{"compound": "InAl2NAs2", "space_group": "Imm2", "system": "-2.25% biaxial strain in the (100) plane, other dimensions held", "method": "PET-OMat-S (machine-learned potential)", "softest optical mode frequency at q = 0 (negative if unstable) [cm⁻¹]": 97.81}
{"compound": "YSbO₄", "space_group": "I4₁/amd, tetragonal", "method": "r2SCAN", "softest optical mode frequency at q = 0 (negative if unstable) [cm⁻¹]": 64.71, "mean clamped-ion dielectric constant": 3.653, "n∞ (orientational average)": 1.911, "extraordinary minus ordinary refractive index": 0.146}
{"compound": "Hg4SnSe3Te2", "space_group": "R3m", "method": "r2SCAN", "softest optical mode frequency at q = 0 (negative if unstable) [cm⁻¹]": -26.95}
{"compound": "ordered Si₀.₅Ge₀.₅", "space_group": "Amm2, orthorhombic", "system": "in the unit cell of SiSn", "method": "r2SCAN", "softest optical mode frequency at q = 0 (negative if unstable) [cm⁻¹]": 85.75}
{"compound": "HfTiSn2C4", "space_group": "P3m1", "system": "-1% biaxial strain in the (11-20) plane", "method": "r2SCAN", "softest optical mode frequency at q = 0 (negative if unstable) [cm⁻¹]": 63.27, "mean clamped-ion dielectric constant": 10.77, "n∞ (orientational average)": 3.282}
{"compound": "PdGe", "space_group": "P2₁3, cubic", "method": "r2SCAN", "softest optical mode frequency at q = 0 (negative if unstable) [cm⁻¹]": 62.23}
{"compound": "Ti2CrH2", "space_group": "I4/mmm", "method": "SevenNet-l3i5 (machine-learned potential)", "softest optical mode frequency at q = 0 (negative if unstable) [cm⁻¹]": 188.5}
{"compound": "AlPS₂Se₂", "space_group": "C2, monoclinic", "method": "PBEsol", "softest optical mode frequency at q = 0 (negative if unstable) [cm⁻¹]": 58.94, "mean clamped-ion dielectric constant": 6.274, "Tr(κL)/3 at 300 K [W/mK]": 3.116, "Tr(κL)/3 at 300 K with zero isotopic mass variance [W/mK]": 3.168, "n∞ (orientational average)": 2.505}
{"compound": "Hf₂SnS₆", "space_group": "P-3m1, trigonal", "system": "at 1 GPa", "method": "r2SCAN+D3(BJ)", "softest optical mode frequency at q = 0 (negative if unstable) [cm⁻¹]": 23.19}
{"compound": "In₄PAs₂Sb", "space_group": "R3m, rhombohedral", "method": "MACE-MPA-0 (machine-learned potential)", "softest optical mode frequency at q = 0 (negative if unstable) [cm⁻¹]": 29.42}
{"compound": "Cs5CuSbAs", "space_group": "R3m", "method": "rev-vdW-DF2", "softest optical mode frequency at q = 0 (negative if unstable) [cm⁻¹]": 29.27}
{"compound": "Cd₃ZnSe₂Te₂", "space_group": "R3m, rhombohedral", "method": "Stillinger-Weber (force field)", "softest optical mode frequency at q = 0 (negative if unstable) [cm⁻¹]": 40.91}